Calculations on a neutral single vacancy (V_Ta) in Ta (tantalum) [P-421m] (Wyckoff position 8f (0.07, 0.76, 0.25), in the Ta-rich limit) with r²SCAN yield a formation energy E_f of 3.28 eV. As measured, Ta (Im-3m) has a vacancy formation energy of 2.9 eV (uncertainty 0.4, possibly spread of several experiments).
With GGA-PBEsol, we obtain for a neutral Cs monovacancy (V_Cs) in Cs2NbSBr5 [I4mm] (36-atom supercell, elemental reference states) a formation energy E_f of 4.66 eV.
Calculations on a neutral Ga-on-vanadium antisite (Ga_V) in VMo3Ga2C2 [P3m1] (32-atom supercell, elemental reference states) with r²SCAN+D3(BJ)+SOC yield a formation energy E_f of 2.85 eV.
With SevenNet-l3i5 (machine-learned potential), we obtain for a neutral Ge-on-Rh antisite (Ge_Rh) (11-fold site) in ZrRh3Ge2 [P63/mmc] (36-atom supercell, elemental reference states) a formation energy E_f of 0.89 eV.
With r²SCAN, we obtain for a neutral P monovacancy (V_P) in Pt5InP [P4/mmm] (under phosphorus-rich conditions) a formation energy E_f of 3.08 eV.
With HSE, we obtain for a neutral Pd monovacancy (V_Pd) (next to 8 Pd and 4 Zn) in Pd8Zn2As [Immm] (33-atom supercell, elemental reference states) (remark: doubtful: it includes the strain energy of another functional's geometry) a formation energy E_f of 0.92 eV.
With r²SCAN+D3(BJ), we obtain for a neutral C monovacancy (V_C) (next to 6 Ti) in HfNbTi3C5 [I4mm] (50-atom supercell, elemental reference states) a formation energy E_f of 1.11 eV.
With AM05, we obtain for a neutral Ru monovacancy (v_Ru) in V7Ru [Im-3m] (Ru-rich case, periodic cell with 32 atoms) a formation energy E_f of 4.52 eV.
With r²SCAN+rVV10, we obtain for a neutral S vacancy in Mg5Te4S [I-4m2] (S-rich) a formation energy E_f of 4.73 eV.
With r²SCAN+U, we obtain for a neutral O monovacancy (v_O) in SrV2(P2O7)2 [P-1] (under O-rich conditions, 2i site with fractional coordinates 0.2, 0.44, 0.65) a formation energy E_f of 4.67 eV.
Calculations on a neutral native As interstitial (As_i) in InGa5P5As [Cm] (36-atom supercell, elemental reference states) with vdW-DF-cx (remark: doubtful: it includes the strain energy of another functional's geometry) yield a formation energy E_f of 3.03 eV.
With r²SCAN, we obtain for a neutral Zn monovacancy (V_Zn) in ZnGeP2 (zinc germanium phosphide) [P-42c] (under zinc-rich conditions) a formation energy E_f of 3.00 eV.
Calculations on a neutral O monovacancy (V_O) (2-fold site) in CsPO3 (cesium metaphosphate) [Pnma] (40-atom supercell, elemental reference states) with SCAN+rVV10 (remark: doubtful: it includes the strain energy of another functional's geometry) yield a formation energy E_f of 4.34 eV.
With r²SCAN+U, we obtain for a neutral Bi monovacancy (V_Bi) in BiNi2BP2O10 [P21/m] (under bismuth-rich conditions) a formation energy E_f of 8.15 eV.
With SevenNet-l3i5 (machine-learned potential), we obtain for a neutral Rb monovacancy (V_Rb) in RbTl3I4 [Cmmm] (32-atom supercell, elemental reference states) a formation energy E_f of 2.50 eV.
Calculations on a neutral Zr-on-Y antisite (Zr_Y) (site 2 of 3) in Y5ZrSb6 [C2/m] (36-atom supercell, elemental reference states) with DFT-LDA (remark: doubtful: it includes the strain energy of another functional's geometry) yield a formation energy E_f of 1.66 eV.
Calculations on a neutral Ta monovacancy (V_Ta) in CaTaPd6 [P4/mmm] (32-atom supercell, elemental reference states) with HSE (remark: doubtful: it includes the strain energy of another functional's geometry) yield a formation energy E_f of 3.92 eV.
Calculations on a neutral O monovacancy (V_O) (next to 1 Nb and 2 Ni) in NiNbO4 [I41md] (36-atom supercell, elemental reference states) with optB88-vdW (remark: doubtful: it includes the strain energy of another functional's geometry) yield a formation energy E_f of 2.42 eV.
With TM, we obtain for a neutral Ta-on-Co antisite (Ta_Co) (next to 8 Co, 2 Nb, 1 Ta and 1 W) in TaNbWCo9 [Amm2] (24-atom supercell, elemental reference states) (remark: doubtful: it includes the strain energy of another functional's geometry) a formation energy E_f of 1.57 eV.
Calculations on a neutral native N interstitial (N_i) in Zr8N7 [C2/m] (Zr-rich case, periodic cell with 30 atoms) with HSE (remark: doubtful: it includes the strain energy of another functional's geometry) yield a formation energy E_f of 0.74 eV.
With r²SCAN, we obtain for a neutral Rh vacancy (site 1 of 4) in MnFe2Rh9 [P4/mmm] (48-atom cell, from the pure elements) (remark: not the ground state) a formation energy E_f of 1.93 eV.
Calculations on a neutral As monovacancy (V_As) in CuPt-ordered Ga0.5Al0.5As (under As-rich growth conditions, 3a site at x = 0, y = 0, z = 0.62) with r²SCAN yield a formation energy E_f of 4.11 eV.
Calculations on a neutral Mg vacancy (next to 8 Mg and 4 Pt) in Mg5Pt2 [P-1] (28-atom cell, Pt-rich) with r²SCAN-L (remark: doubtful: it includes the strain energy of another functional's geometry) yield a formation energy E_f of 0.38 eV.
With r²SCAN, we obtain for a neutral Ba monovacancy (V_Ba) in BaNi2P4 [I4/mmm] (under barium-rich conditions) a formation energy E_f of 4.11 eV.